formula; symmetry; system; method; remark; result; expt.
PtSi₂; No. 225; without spin polarization; r2SCAN meta-GGA; -; "ρ_calc 8.71 g/cc; E_coh 5.43 eV/atom; total DOS at the Fermi energy 0.246 per eV per atom"; -
GaCo₇; No. 225; -; r2SCAN meta-GGA; -; mean atomic volume 11 Å^3/atom; -
In₂ZnCu₂S₅; No. 8; electrons; r2SCAN + spin-orbit coupling; The undoped crystal's own electrons and holes change the coefficient by 10 μV/K or more up to 10¹⁸ per cm³ at 600 K and up to 10¹⁹ at 900 K, and the second set's often at heavier doping and lower temperature too. Those values hang on the gap, and on giving electrons and holes the same relaxation time. r2SCAN usually makes a gap too narrow. HSE06 gives these bands a gap of 1.17 eV; "thermoelectric power at 600 K and a carrier density of 1e+18 cm⁻³ -222 μV/K; thermoelectric power at 600 K and a carrier density of 1e+19 cm⁻³ -147 μV/K; thermoelectric power at 600 K and a carrier density of 1e+20 cm⁻³ -53 μV/K"; -
In₃Rh₂; No. 164; -; r2SCAN meta-GGA; -; mean atomic volume 19 Å^3/atom; -
NbMnO₄; No. 12; -; r2SCAN+U; -; "mean vibrational wavenumber of the Mn sublattice 272 1/cm; mean vibrational wavenumber of the Nb sublattice 264 1/cm; mean vibrational wavenumber of the O sublattice 431 1/cm"; -
SnRhTe; No. 14; electrons; r2SCAN + spin-orbit coupling; The undoped crystal's own electrons and holes change the coefficient by 10 μV/K or more up to 10¹⁸ per cm³ at 300 K, up to 10¹⁹ at 600 K and up to 10²⁰ at 900 K, and the second set's often at heavier doping and lower temperature too. Those values, of which some even have their sign reversed, hang on the gap, and on giving electrons and holes the same relaxation time. r2SCAN usually makes a gap too narrow. HSE06 gives these bands a gap of 0.49 eV; "peak thermoelectric power factor per relaxation time at 300 K 19 ×10¹⁰ W/(m K² s); peak thermoelectric power factor per relaxation time at 600 K 52 ×10¹⁰ W/(m K² s); peak thermoelectric power factor per relaxation time at 900 K 77 ×10¹⁰ W/(m K² s)"; -
CrO3; Ama2; -; r2SCAN+rVV10; -; "percent change in lattice parameter a per 1% change in volume 0.09; relative change in lattice constant b (%) for a volume expansion of 1% 0.56; percent change in lattice parameter c per 1% change in volume 0.36"; -
Ga₂Zn₃CdAg₂S₈; No. 1; -; HSE06 hybrid DFT; -; calculated electronic band gap 2.6 eV; -
Sr4N2HBr; R-3m; -; r2SCAN meta-GGA; -; average electron effective mass 0.86 m_e; -
I-42d CdSnP2(100) on F-43m GaAs(100), fit 2; -; -; HSE06 hybrid DFT; not checked against measurements; "valence band offset ΔEv (positive if lower in GaAs) -0.36 eV; conduction band offset ΔEc (positive if lower in GaAs) -0.49 eV"; -
SnTi₂; No. 139; -; r2SCAN meta-GGA; -; magnetic moment 0.0 μB/atom; -
junction between Ge and In₀.₃₇₅Al₀.₆₂₅P (substrate: Ge(110)); -; -; HSE06 + spin-orbit coupling; this method failed a lab check: barrier for electrons; conduction band offset ΔEc (positive if lower in Ge) 0.090 eV; -
LaMg6Ga2; P4/mmm; -; r2SCAN meta-GGA; -; mean atomic volume 23 Å^3/atom; -
MoSi2-type Al₂Fe; -; double counting: fixed, bands: pbesol, kelvin: 600; PBEsol+DMFT at 600 K with a fixed double counting; -; magnetic-ion character at the poorer band edge in DMFT, set to 0 if gapless or if a wide band determines the gap 0.00 %; -
Al₆Mg₂CaC₆; No. 162; -; DFT (PBEsol); -; static k value 23; -
GdLa₇O₁₂; No. 24; (111) surface plane, O-terminated, with 2 O beneath, from the bulk band edges; HSE06 hybrid DFT; -; valence band maximum below the vacuum level 6.0 eV; -
Sr5CaZn6; Cmmm; (100) surface, 8.0 Å film; AM05; -; surface energy per unit area 0.8 J m-2; -
Pt₄PdBa₂Sb₃; No. 115; 121Sb Mössbauer spectrum; r2SCAN meta-GGA; -; average isomer shift relative to InSb 1.14 mm/s; -
NaNb3O8; Ibam; electrons; r2SCAN + spin-orbit coupling; -; "thermoelectric power at 900 K and a carrier density of 1e+18 cm⁻³ -721 μV/K; thermoelectric power at 900 K and a carrier density of 1e+19 cm⁻³ -523 μV/K; thermoelectric power at 900 K and a carrier density of 1e+20 cm⁻³ -326 μV/K; thermoelectric power at 900 K and a carrier density of 1e+21 cm⁻³ -135 μV/K"; -
CaLi₄P₂; No. 166; -; r2SCAN meta-GGA; -; "effective mass of electrons in the (001) plane 0.60 m_e; conduction-band effective mass along c 0.33 m_e"; -
In₄PtRh; No. 123; -; r2SCAN meta-GGA; -; "orbital-resolved DOS at EF for Rh 4d (eV⁻¹ per Rh atom) 0.52; orbital-resolved DOS at EF for Pt 5d (eV⁻¹ per Pt atom) 0.21; orbital-resolved DOS at EF for In 5s (eV⁻¹ per In atom) 0.061; orbital-resolved DOS at EF for In 5p (eV⁻¹ per In atom) 0.33"; -
Pd₃SrO₆; No. 65; -; r2SCAN meta-GGA; -; "Sr a-axis RMS displacement at 298 K 0.089 angstrom; RMS atomic displacement (Sr, b axis, 298 K) 0.072 angstrom; square root of the c-axis mean-square displacement (MSD) of Sr at 298 K 0.072 angstrom; Pd a-axis RMS displacement at 298 K 0.053 angstrom; RMS atomic displacement (Pd, b axis, 298 K) 0.055 angstrom; square root of the c-axis mean-square displacement (MSD) of Pd at 298 K 0.062 angstrom"; -
PbZrO3; Amm2; -; r2SCAN shifted to the HSE06 gap; -; "refractive index na at 589 nm 2.39; refractive index at 589 nm for light polarized along b 2.38; index of refraction along c at a wavelength of 589 nm 2.34"; PbZrO3 (Pbam): refractive index 2.18 (at 589 nm, middle principal value), refractive index 2.16 (at 589 nm, least principal value)
Cd₅Se₄Te; No. 160; -; r2SCAN+SOC; -; mean atomic volume 30 Å^3/atom; -